{"compound": "Pd3Te2", "space_group": "R32", "method": "r2SCAN meta-GGA", "volume [Å³ per atom]": 21.5}
{"compound": "monoclinic BaTe4O9", "space_group": "C2/c, No. 15", "system": "native barium interstitial (Ba_i), in the growth that favours it most", "method": "r²SCAN with HSE06 band edges", "remark": "further charges may be stable", "E_f(q = +1, EF = E_VBM) [eV]": 2.59, "E_f(q = 0, EF = E_VBM) [eV]": 5.86}
{"compound": "monoclinic BaPdZrSe3", "space_group": "P21/m, No. 11", "method": "r²SCAN+rVV10", "interband absorption onset energy [eV]": 0.87, "solar absorptance of an opaque sample [%]": 68, "visible light transmission (VLT) through a 10 nm film [%]": 45, "hyperbolic window width [eV]": 0.00, "average interband contribution to Im(ε) in the 800–2500 nm range": 1.4}
{"compound": "tetragonal Rh4Pd5Ge4", "space_group": "I4/m, No. 87", "method": "r2SCAN meta-GGA", "Drude plasma energy ħΩ_p [eV]": 3.24, "RMS Fermi velocity [×10⁵ m/s]": 3.12, "ρ0λ product [×10⁻¹⁶ Ω m²]": 16.1, "minimum plasma energy ħω_p [eV]": 2.90, "plasma frequency along the direction where it is highest [eV]": 3.85, "ρλ product along the best axis [×10⁻¹⁶ Ω m²]": 11.5}
{"compound": "monoclinic C8H8OS2", "space_group": "P21, No. 4", "method": "r²SCAN+rVV10", "effective electron mass in the b direction [m_0]": 3.6, "electron effective mass in a direction tilted 2 degrees from the c axis [m_0]": 5.4}
{"compound": "tetragonal V2MnCo", "space_group": "P4/mmm, No. 123", "method": "r2SCAN meta-GGA", "single-crystal elastic constant C11 [GPa]": 350, "single-crystal elastic constant C12 [GPa]": 91.1, "single-crystal elastic constant C13 [GPa]": 117, "single-crystal elastic constant C33 [GPa]": 337, "single-crystal elastic constant C44 [GPa]": 96.3, "single-crystal elastic constant C66 [GPa]": 113}
{"compound": "rhombohedral MnTi3(PO4)6", "space_group": "R3, No. 146", "method": "r²SCAN+U", "μ_Mn [Bohr magnetons]": 2.52}
{"compound": "tetragonal La2AuGaAl6", "space_group": "P4mm, No. 99", "method": "r2SCAN meta-GGA", "bandgap calculated with spin–orbit coupling (SOC) [eV]": 0.00}
{"compound": "orthorhombic NbRu6Al5", "space_group": "Cmmm, No. 65", "method": "r2SCAN meta-GGA", "ρλ product along the least favorable axis [×10⁻¹⁶ Ω m²]": 12.3}
{"compound": "Cs3Hg6Tl", "space_group": "R-3m", "method": "r2SCAN meta-GGA", "volume [Å³ per atom]": 41.2}
{"compound": "SiSn", "space_group": "Imm2", "method": "Hartree-Fock", "theoretical minimum direct band gap [eV]": 5.437}
{"compound": "monoclinic Ti8RhBi2", "space_group": "C2/m, No. 12", "method": "r2SCAN meta-GGA", "largest sphere-integrated spin magnetisation [Bohr magnetons]": 0.74}
{"compound": "orthorhombic LaNi", "space_group": "Pnma, No. 62", "method": "r2SCAN meta-GGA", "real permittivity ε′ at 633 nm": -2.2, "ε″(633 nm)": 26}
{"compound": "Y2Ni17", "space_group": "P63/mmc", "method": "r2SCAN meta-GGA", "volume [Å³ per atom]": 12.2}
{"compound": "C10H9BrN4S", "space_group": "P-1", "method": "r²SCAN+rVV10 shifted to the HSE06 gap", "direct absorption onset at α = 1 μm⁻¹ [eV]": 3.29, "theoretical offset of the absorption onset above the band gap [eV]": 0.03, "direct absorption onset at α = 10 μm⁻¹ [eV]": 3.40, "direct optical absorption coefficient α at λ = 589 nm [per μm]": 0.00, "ideal solar cell efficiency for a 0.5 μm thick absorber with direct absorption only [%]": 2.3}
{"compound": "triclinic Rb2PuI6", "space_group": "P-1, No. 2", "method": "r²SCAN+rVV10", "electron effective mass [m_0]": 11.00}
{"compound": "film of TiSi (001) on Zr2N2S (10-10)", "method": "r²SCAN+rVV10", "remark": "this method failed a lab check: work of separation", "interfacial work of separation [J m⁻²]": 1.55}
{"compound": "orthorhombic TmGaAs", "space_group": "Cmcm, No. 63", "system": "no spin", "method": "r2SCAN meta-GGA", "remark": "4f levels left out", "theoretical bandgap [eV]": 0.00}
{"compound": "In0.1875Al0.75Ga0.0625As/GaSb0.0625As0.9375 heterostructure grown on GaAs(001)", "method": "HSE06 + SOC", "conduction band offset Ec(second layer) − Ec(first layer) [eV]": -0.232, "valence band offset Ev(first layer) − Ev(second layer) [eV]": -0.475, "theoretical band gap of the first layer [eV]": 1.84, "theoretical band gap of the second layer [eV]": 1.13}
{"compound": "LaPt2Si2", "space_group": "P4/nmm", "method": "r2SCAN meta-GGA", "remark": "has imaginary modes", "largest imaginary phonon frequency [cm⁻¹]": -35, "phonon cut-off frequency ν_max [cm⁻¹]": 351}
{"compound": "cubic Cs2NaErCl6", "space_group": "Fm-3m, No. 225", "system": "vacancy on the erbium sublattice (VEr)", "method": "r²SCAN+rVV10 with HSE06 band edges", "remark": "further charges may be stable", "emission bandwidth at 300 K for electron capture by a center of charge -2 [eV]": 0.73}
{"compound": "trigonal KAgTeCl6", "space_group": "P312, No. 149", "method": "r²SCAN+rVV10", "electric field gradient Vzz at Te [×10²¹ V/m²]": -0.22, "asymmetry parameter of the electric field gradient at Te": 0.02, "electric field gradient Vzz at Cl [×10²¹ V/m²]": 15.9, "asymmetry parameter of the electric field gradient at Cl": 0.34, "Cl NQCC (absolute value) [MHz]": 31.4, "highest-frequency Cl NQR line [MHz]": 16.0}
{"compound": "GaAlSb2", "space_group": "I-42d", "system": "Sb on Al's site, in the growth that favours it most", "method": "r²SCAN+rVV10 with HSE06 band edges", "remark": "further charges may be stable", "E_f(q = -4, EF = E_VBM) [eV]": 7.97}
{"compound": "rhombohedral La6WO12", "space_group": "R-3, No. 148", "system": "carbon atom occupying an oxygen lattice site (CO), site 18f at 0.04 0.86 0.89", "method": "r²SCAN with HSE06 band edges", "unpaired-electron count n_unp at a net charge of +4": 0.00, "unpaired-electron count n_unp at a net charge of +3": 1, "unpaired-electron count n_unp at a net charge of +2": 0.00, "unpaired-electron count n_unp at a net charge of +1": 1, "unpaired-electron count n_unp at a net charge of 0": 0.00, "unpaired-electron count n_unp at a net charge of -2": 0.00}